{"compound": "CaSr3IrO6", "space_group": "R-3c", "system": "random mixed crystal", "method": "r2SCAN", "⟨dNN(Ca–O)⟩ [angstrom]": 2.54, "⟨dNN(Sr–O)⟩ [angstrom]": 2.60}
{"compound": "GaN0.923P0.077", "space_group": "F-43m", "system": "random mixed crystal", "method": "r2SCAN", "⟨dNN(Ga–N)⟩ [angstrom]": 1.96, "⟨dNN(Ga–P)⟩ [angstrom]": 2.22}